Simulation summary

elemental silicon-III | LDA | unit-cell volume (16 atoms): 285.7 Å³ | volume per atom: 17.85 Å³
CoTi2O5 in C2/c | r2SCAN+U | unit-cell volume (Z = 4): 340.5 Å³
VW₃ in Cmmm, No. 65 | PBE | cell volume V: 123.5 Å³ | number of formula units Z: 2
Nb₃C₂N in Immm, No. 71 | PET-OMAD-S (machine-learned potential) | unit cell volume (12 atoms): 130.8 Å³